According to r2SCAN, Pd2PtSn4 (space group R-3m) has an optical absorption per unit volume of a small spherical particle in water between 400 and 700 nm of 13 μm²/μm³ and an optical absorption per unit volume of a small spherical particle in water between 700 and 1350 nm of 5.0 μm²/μm³.

According to r2SCAN, the (120) surface of orthorhombic SnCu2Tl2Te4 (space group Fmm2) has a surface energy per unit area of 0.2 J/m2.

At the HSE06 level, tetragonal CdK2SiO4 (space group I-4) shows a calculated smallest valence-to-conduction band gap at the same k-point of 4.813 eV.

According to r2SCAN, hexagonal In5Pt6B2 (space group P-62m) has a shear elastic modulus of 57.3 GPa, a Young's modulus of 152 GPa, a ν of 0.33, a ρ of 13 g/cm³, a bulk modulus (K) of 146 GPa and a Ranganathan–Ostoja-Starzewski anisotropy index of 0.49.

At the r2SCAN level, the 57Fe Mössbauer spectrum of Ti6FePd (space group C2/m) shows a Fe IS vs. α-Fe of -0.46 mm/s, a Mössbauer quadrupole splitting of iron of 0.13 mm/s, a principal component of the electric field gradient at the iron site of 0.71 ×10²¹ V/m² and a Fe quadrupolar asymmetry parameter η_Q of 0.82.

At the r2SCAN level, hexagonal ZnZr4C2Sb (space group P-6m2) shows an optical absorption per unit volume of a small spherical particle in water between 400 and 700 nm of 18 μm²/μm³ and an optical absorption per unit volume of a small spherical particle in water between 700 and 1350 nm of 6.0 μm²/μm³.

According to PET-OMat-S (machine-learned potential), trigonal WSi2C3 (space group P3m1) has a V/N of 11 A^3/atom.

At the r2SCAN+rVV10 shifted to the HSE06 gap level, monoclinic U2AgLi3Te6 (space group C2/m) shows a refractive index extrapolated to infinite wavelength of 3.26, an ε_inf of 10.6, a refractive index at 589 nm of 2.84, a zero-frequency electronic birefringence Δn(0) of 0.783, a refractive-index anisotropy at 589 nm of 0.581 and a photon energy at which the direct absorption coefficient reaches 1 μm⁻¹ of 1.35 eV.

According to r2SCAN, orthorhombic Pt3ZnO6 (space group Cmmm) has a band center of the strongest IR absorption of 639 cm-1, an intensity of the strongest IR band of 1597 km/mol, a combined IR intensity of all vibrational modes of 3806 km/mol and a frequency of the highest polar LO mode of 740 cm-1.

At the r2SCAN level, orthorhombic Al2GaPd8 (space group Immm) shows a principal component of the electric field gradient at the gallium site of 1.89 ×10²¹ V/m², a Ga quadrupolar asymmetry parameter η_Q of 0.26, a Ga quadrupolar coupling constant C_Q (absolute value) of 7.82 MHz, a highest Ga NQR frequency of 3.95 MHz, a principal component of the electric field gradient at the aluminum site of 0.36 ×10²¹ V/m² and an Al quadrupolar asymmetry parameter η_Q of 0.09.

According to r2SCAN+U, monoclinic Pu3MgBa4O12 (space group C2/m) has a total m_s (with SOC) of 3.84 μB per formula unit.

At the r2SCAN+rVV10 level, roubaultite (Cu2U3O8(CO3)2(OH)2·4H2O) shows an abs(m_spin) on Cu (SOC) of 0.72 μ_B and a total m_s (with SOC) of 2.00 μB per formula unit.

At the SevenNet-l3i5 (machine-learned potential) level, the (11-20) surface of rhombohedral Zn2Be2MgS5 (space group R3m) (7.3 Å thick layer) shows a surface energy per unit area of 0.4 J/m2.

At the PBEsol level, the (110) surface of tetragonal CuPt2Ti (space group P4/mmm) (4.6 Å thick layer) shows a vacuum work function of 4.8 eV.

At the r2SCAN+U level, trigonal Ru2NiSr3O9 (space group P-3m1) shows a total magnetic moment per atom of 0.0 μ_B/atom.

According to r2SCAN+U shifted to the HSE06 gap, triclinic LiMnP2O8 (space group P-1) has a principal refractive index at 589 nm (axis inclined 36° to c) of 2.05, a refractive index at 589 nm for light polarized at 21° to b of 2.14 and a refractive index for 589 nm light polarised at an angle of 45° to the a-axis of 3.30.

According to r2SCAN, tetragonal Pt3Pd12Ir (space group P4/mmm) has a mean Bader charge on iridium atoms of -0.06 e, a mean Bader charge on palladium atoms of 0.06 e and a mean Bader charge on platinum atoms of -0.24 e.

According to r2SCAN+rVV10, rhombohedral V2Ba3S8 (space group R-3m) has a principal component of the electric field gradient at the vanadium site of -1.77 ×10²¹ V/m², a V quadrupolar asymmetry parameter η_Q of 0.00, a V quadrupolar coupling constant C_Q (absolute value) of 2.22 MHz and a highest V NQR frequency of 0.477 MHz.

According to r2SCAN, hexagonal LuHS (space group P-6m2) has a H quadrupolar coupling constant C_Q (absolute value) of 0.042 MHz, a highest H NQR frequency of 0.032 MHz, a principal component of the electric field gradient at the sulfur site of 1.93 ×10²¹ V/m², a S quadrupolar asymmetry parameter η_Q of 0.00, a S quadrupolar coupling constant C_Q (absolute value) of 3.23 MHz and a highest S NQR frequency of 1.62 MHz.

At the rVV10 level, monoclinic rhodium bromide (RhBr3) (space group C2/m) (remark: without LO-TO splitting) shows a highest phonon wavenumber at q = 0 (without LO–TO splitting) of 238 cm-1.

According to r2SCAN, MgAlB4 (space group P6/mmm) has a shear elastic modulus of 142 GPa, a Young's modulus of 338 GPa, a ν of 0.18, a ρ of 2.94 g/cm³, a bulk modulus (K) of 174 GPa and a Ranganathan–Ostoja-Starzewski anisotropy index of 2.8.

At the r2SCAN level, the (331) surface of cubic AlNi6Mn (space group Fm-3m) shows a surface energy per unit area of 2.4 J/m2.

According to r2SCAN, FeCo3B4 (space group Pm) (remark: the magnetic order is undecided) has a largest local moment of 1.68 μ_B, a magnetisation μ_0M of 0.20 T, a magnitude of the spin polarization at the Fermi level of 52 % and an energy change from FM to the most stable non-FM ordering of 0.0 meV per magnetic atom.

At the DD-RSH-CAM level, Al at the Mg position in trigonal Mg2SrAs2 (space group P-3m1) (remark: further charges may be stable) shows a (0/+1) CTL above the VBM of 2.11 eV and a donor ionization energy (0/+1) of 0.03 eV.

At the r2SCAN level, cubic VAlSr2O6 (space group Fm-3m) shows an energy above the hull (EAH) of 78 meV/atom, a cohesive energy per atom of 6.01 eV atom⁻¹ and a ρ of 5.30 g/cm³.

According to r2SCAN with HSE06 band edges, Ca vacancy in Ca5SeS4 (space group C2/m) (site 2a at 0 0 0) has a 300 K emission peak width (FWHM) for capture of a CBM electron by the -1 charge state of 0.37 eV.

According to HSE06, orthorhombic Ba3BrCl5 (space group Amm2) has a calculated energy band gap of 5.7 eV.

At the r2SCAN level, Hf2ZrNi4P4 (space group Pm) shows a maximum ρλ over the transport axes of 127 ×10⁻¹⁶ Ω m².

At the r2SCAN+rVV10 level, the hexagonal GaN(11-20)/monoclinic NdNbO4(010) interface shows an interface separation energy of 1.91 J/m2, a shortest interatomic distance across the interface of 1.91 angstrom and an interface dipole potential of 0.280 eV.

According to r2SCAN, crystalline AlIr on amorphous HfO2 with 2 O/nm² between them (remark: a learned potential made the glass; this method failed its lab check) has a Φ_m,eff of 4.201 eV.

At the r2SCAN level, CaPd2Si2 (space group P4/nmm) shows a real part of the dielectric function at 633 nm of -13 and an imaginary part of the relative permittivity at 633 nm of 12.

At the r2SCAN level, tetragonal RhCrV2 (space group P4/mmm) (remark: metallic, and in good metals electrons carry most of the heat) shows a B/G of 1.76, a longitudinal wave velocity of 5.84 km s⁻¹, a shear-wave speed c_s of 3.32 km s⁻¹, an average speed of sound of 3.69 km s⁻¹, a θ_Debye of 466 K and a minimum lattice contribution to the thermal conductivity of 1.2 W m-1 K-1.